{"formula": "tetragonal In2AuY", "sg": "P4/mmm", "xc": "r2SCAN", "plasma energy ħω_p [eV]": 6.18, "RMS Fermi velocity [×10⁵ m/s]": 8.78, "ρλ [×10⁻¹⁶ Ω m²]": 11.8, "minimum plasma energy ħω_p [eV]": 5.59, "max. plasma freq. [eV]": 6.46, "electrical resistivity times electron mean free path (ρ·λ) for transport along the best axis [×10⁻¹⁶ Ω m²]": 10.9}
{"formula": "tetragonal Zn4Cu5Ta", "sg": "P4/mmm", "xc": "r2SCAN", "plasma energy ħω_p [eV]": 6.88, "RMS Fermi velocity [×10⁵ m/s]": 8.07, "ρλ [×10⁻¹⁶ Ω m²]": 8.98, "minimum plasma energy ħω_p [eV]": 5.32, "max. plasma freq. [eV]": 7.54, "electrical resistivity times electron mean free path (ρ·λ) for transport along the best axis [×10⁻¹⁶ Ω m²]": 7.46}